First-principles data

[DFT-r2SCAN] PtBe2Al (space group No. 139): cell volume = 91.84 Å³, number of formula units Z = 2